{"formula": "Ni2SrF6", "sg": "P-31m, no. 162", "xc": "r²SCAN+U", "E_hull [meV atom⁻¹]": 14, "calculated density [g/cm3]": 4.24}
{"formula": "Ca0.5Sr0.5ZrO3/PbSnO3 heterojunction, pseudomorphic on PbHfO3(001)", "xc": "a dielectric-dependent hybrid + SOC", "valence band lineup (first layer measured from the second layer) [eV]": -0.977, "theoretical bandgap of the first layer [eV]": 5.963, "theoretical bandgap of the second layer [eV]": 3.027}
{"formula": "ordered Cd0.5Zn0.5O", "sg": "Pna2_1, no. 33", "case": "v_O defect, Wyckoff site 4a, (x, y, z) = (0.06, 0.61, 0.36), atomic chemical potentials minimizing the defect formation energy", "xc": "r²SCAN with HSE06 band edges", "remark": "further charges may be stable", "formation energy (E_F = E_g/2) [eV]": -0.23}
{"formula": "BiP (bismuth phosphide)", "sg": "C2/m, no. 12", "xc": "r²SCAN+rVV10", "product of resistivity and electron mean free path along the least favourable axis [×10⁻¹⁶ Ω m²]": 256}
{"formula": "IrO2", "sg": "P42/mnm", "xc": "r²SCAN+rVV10", "magnetization M [μB per atom]": 0.00}
{"formula": "NiPtTi2Ge2", "sg": "P-4m2, no. 115", "xc": "PBEsol", "lowest q = 0 optical phonon frequency ν_opt (minus sign if imaginary) [cm^-1]": 133.1, "average lattice thermal conductivity at 300 K [W/mK]": 15.94, "lattice thermal conductivity perpendicular to the c axis at 300 K [W/mK]": 16.98, "lattice thermal conductivity parallel to c (300 K) [W/mK]": 13.85, "mean κ_lat of the monoisotopic crystal at T = 300 K [W/mK]": 16.75}
{"formula": "Ge(SO4)2", "sg": "C2/c", "case": "holes", "xc": "HSE06 + SOC", "remark": "The holes are so heavy that they may hop rather than move in bands, which the calculation assumes", "S (300 K, doping 1e+18 cm⁻³) [μV K⁻¹]": 799, "S (300 K, doping 1e+19 cm⁻³) [μV K⁻¹]": 600, "S (300 K, doping 1e+20 cm⁻³) [μV K⁻¹]": 402, "S (300 K, doping 1e+21 cm⁻³) [μV K⁻¹]": 204}
{"formula": "AlBa2LiS4", "sg": "P2_1/m, no. 11", "xc": "r²SCAN+rVV10", "E_hull [meV atom⁻¹]": 0.0, "cohesive energy [eV atom⁻¹]": 4.77, "calculated density [g/cm3]": 3.69}